Computed values

Compound; Symmetry; Case; Theory; Orientation-averaged phonon thermal conductivity at 300 K from the Boltzmann transport equation using r²SCAN and a modified mass for one element [W/(m·K)]; Lattice thermal conductivity along the most conductive direction at 300 K (BTE, r2SCAN, atomic mass of one element changed) [W/(m·K)]; Lattice thermal conductivity along the least conductive direction at 300 K (BTE, r2SCAN, one element's atomic mass modified) [W/(m·K)]; Ratio of κph along the most conductive direction to that along the least conductive at 300 K with one element assigned a different mass (Boltzmann transport, r²SCAN meta-GGA); Direction-averaged κL at 300 K without isotope scattering (r2SCAN phonon BTE, modified atomic mass for one element) [W/(m·K)]; Average frequency-normalised phonon broadening at 300 K from Boltzmann transport in r2SCAN with a modified mass for one element [%]
monoclinic Cu2ZnGeTe4; Pc; temperature: 300, mass of: Zn, mass: 200.0; Boltzmann equation in r²SCAN, with Zn's mass set to 200; 4.74; 4.99; 4.51; 1.11; 4.87; 1.63
Hg2GeSiP4; I-4; temperature: 300, mass of: Hg, mass: 112.4; Boltzmann equation in r²SCAN, with Hg's mass set to 112.4; 3.59; 3.73; 3.31; 1.13; 3.62; 1.69